{"formula": "tetragonal Be4CoPd3", "sg": "P4/mmm, No. 123", "xc": "r2SCAN meta-GGA", "magnetic moment per atom [μB per atom]": 0.00}
{"formula": "hexagonal AlCu5", "sg": "P-62m, No. 189", "xc": "r2SCAN meta-GGA", "mass density [g/cm^3]": 8.06, "energy relative to competing phases [meV per atom]": -4, "cohesive energy [eV/atom]": 3.98, "electronic density of states at the Fermi level N(EF) [per eV per atom]": 0.27}
{"formula": "Cs2CrCl6", "sg": "I4/mmm", "case": "kelvin: 600", "xc": "PBEsol+DMFT on the frontier bands at 600 K, paramagnetic", "paramagnetic gap from DMFT on the frontier bands [eV]": 3.0, "long-lived local moment along one axis from paramagnetic DMFT on the frontier bands [Bohr magnetons]": 2, "single-axis instantaneous local moment (frontier-band DMFT) [Bohr magnetons]": 2}
{"formula": "Na4MgZn3As4", "sg": "I-42m", "xc": "PET-OMAD-S (machine-learned potential)", "formation energy from the elements [eV/atom]": -0.46}
{"formula": "NbRh3", "sg": "Pm-3m", "xc": "GGA-PBEsol", "ρ(300 K) [μΩ cm]": 8.2}
{"formula": "orthorhombic ClFOSn2", "sg": "Cmme, No. 67", "xc": "r2SCAN+rVV10", "energy relative to competing phases [meV per atom]": 30}
{"formula": "Ti3Rh2In3", "sg": "P-62m", "case": "(11-21) surface", "xc": "r2SCAN+rVV10", "surface energy σ [J m-2]": 1.73}
{"formula": "hexagonal KP3W2", "sg": "P6_3/mmc, No. 194", "case": "(0001) slab, another cut", "xc": "GGA-PBE", "surface energy σ [J m-2]": 1.12}
{"formula": "orthorhombic silver indium ditelluride", "sg": "Pmc2_1, No. 26", "xc": "r2SCAN with spin-orbit coupling", "fraction of the CBM spin texture along a single axis (r2SCAN) [%]": 94, "r²SCAN spin-splitting energy ΔE at the CBM [meV]": 1, "uniaxial share of the spin texture around the valence band maximum, calculated with r2SCAN [%]": 98, "valence-band-edge spin splitting calculated with r²SCAN [meV]": 1, "CBM Rashba splitting parameter calculated with r²SCAN [eV Å]": 0.39}
{"formula": "rhombohedral GePbTe2", "sg": "R3m, No. 160", "xc": "r2SCAN+rVV10", "magnetic moment per atom [μB per atom]": 0.00}
{"formula": "rock-salt SrS", "sg": "Fm-3m", "case": "+4.5% shear strain between [001] and [110]", "experiment": "unstrained SrS (NaCl structure, Fm-3m): smallest direct gap 4.83 eV (2 K, at X)", "xc": "r2SCANh", "calculated Eg (direct) [eV]": 3.840}
{"formula": "rock-salt scandium monosulphide", "sg": "Fm-3m, No. 225", "case": "+3% biaxial strain in the (111) plane", "xc": "RPBE", "density of states N(E) averaged over approximately EF ± 0.2 eV [states/eV per atom]": 0.571, "mean carrier speed at the Fermi energy [10⁵ m/s]": 6.645, "direction-averaged ωp [eV]": 6.079, "Drude plasma frequency for light polarized in the basal plane [eV]": 6.066, "ωp ∥ c [eV]": 6.103, "orientationally averaged ρλ figure of merit [10⁻¹⁶ Ω m²]": 9.420}